Boltzmann equation in the hybrid HSE06 gives Nb3FrO8 (#11) (temperature: 300) an average κL at 300 K (HSE06, BTE) of 0.89 W/(m K), a smallest principal value of the HSE06 BTE lattice thermal conductivity tensor at 300 K of 0.39 W/(m K), a ratio of maximum to minimum directional lattice thermal conductivity at 300 K from the Boltzmann transport equation with HSE06 of 3.14, an average phonon linewidth as a percentage of frequency at 300 K from a BTE calculation at the HSE06 level of 4.08 % and a proportion of lattice thermal conductivity due to interband phonon tunnelling at 300 K (Boltzmann transport, HSE06) of 29.44 %.

Boltzmann equation in the hybrid HSE06 gives Y3PrS6 (#11) (temperature: 300) an average κL at 300 K (HSE06, BTE) of 3.42 W/(m K), a smallest principal value of the HSE06 BTE lattice thermal conductivity tensor at 300 K of 2.43 W/(m K), a ratio of maximum to minimum directional lattice thermal conductivity at 300 K from the Boltzmann transport equation with HSE06 of 1.88, an average phonon linewidth as a percentage of frequency at 300 K from a BTE calculation at the HSE06 level of 1.57 % and a proportion of lattice thermal conductivity due to interband phonon tunnelling at 300 K (Boltzmann transport, HSE06) of 6.95 %.

Boltzmann equation in the hybrid HSE06 gives Be5CO5 (Imm2) (temperature: 300, grain: 20) an average κL at 300 K (HSE06, BTE) of 35.59 W/(m K), an average phonon linewidth as a percentage of frequency at 300 K from a BTE calculation at the HSE06 level of 4.67 % and a HSE06 mean lattice thermal conductivity κ_lat at 300 K including boundary scattering in 20 nm grains of 13.6 W/(m K).